DFT results

formula; symmetry; system; theory; result
La₂CuN₂F₂; I4/mmm, no. 139; -; r2SCAN; "permittivity at 633 nm (ε1) 2.0; permittivity at 633 nm (ε2) 1.5"
LaMgCoGa2; P4/mmm; -; r2SCAN; "unscreened plasma energy of free electrons 1.72 eV; least unscreened plasma energy over polarisations 1.55 eV; lowest plasmon 13.10 eV; sunlight absorbed by an opaque piece 49 %; daylight through a 10 nm film 24 %; width of hyperbolic range 0.00 eV"
Na4Pa3TaN8; R-3m; -; r2SCAN; "electrons per atom (filled shells, Pa 6d) 1.9; band centre from the valence band top (filled shells, Pa 6d) -3.06 eV; electrons per atom (filled shells, Pa 5f) 1.6; band centre from the valence band top (filled shells, Pa 5f) -1.69 eV; electrons per atom (filled shells, Ta 5d) 2.7; band centre from the valence band top (filled shells, Ta 5d) -3.11 eV"
Cu₂CdGeTeS₃; Cm, no. 8; Cu-on-Cd antisite defect; the study of a defect (r2SCAN, against HSE06's band edges); "defect's formation energy in mid-gap, under the growth that favours it 0.22 eV; defect's formation energy in mid-gap on its cheapest site, under the growth that favours it 0.22 eV"